1. MoAl12 (space group Im-3): SevenNet-l3i5 (machine-learned potential) cell volume 436.2 Å³, number of atoms in the cell 26
2. 1T-VTe2 (space group P-3m1): vdW-DF-C09 cell volume (3 atoms) 74.61 Å³
3. Al$_{4}$NAs$_{2}$Sb (space group R3m): r²SCAN cell volume (hexagonal axes, Z = 3) 504.1 Å³, volume per atom 21.00 Å³
4. Mg$_{5}$Pt$_{6}$Ge (space group Cmmm): r²SCAN cell volume (24 atoms) 368.4 Å³
5. HoSc$_{15}$In$_{16}$S$_{48}$ (space group P1): HSE06+D3 cell volume (80 atoms) 1798 Å³
6. TiVSi$_{4}$ (space group P2/c): DFT-LDA cell volume (12 atoms) 154.5 Å³, volume per atom 12.88 Å³
7. PdNiGeSi (space group Pmm2): MACE-MPA-0 (machine-learned potential) cell volume 55.39 Å³, number of formula units Z 1
8. Ba(IO$_{3}$)$_{2}$·H$_{2}$O (space group C2/c): revPBE cell volume 844.8 Å³, number of atoms in the cell 48, volume per atom 17.60 Å³
9. Na$_{2}$Li$_{4}$AsSb (space group Pmm2): GGA-PBEsol cell volume 162.2 Å³, number of atoms in the cell 8, volume per atom 20.27 Å³
10. rock-salt indium mononitride (space group Fm-3m): GGA-PBEsol cell volume 100.5 Å³, number of atoms in the cell 8
11. Lu2Hf5O13 (space group P1): r2SCANh cell volume 232.2 Å³, number of atoms in the cell 20, volume per atom 11.61 Å³
12. PbCuIO$_{6}$ (space group P312): r²SCAN cell volume 123.8 Å³, number of formula units Z 1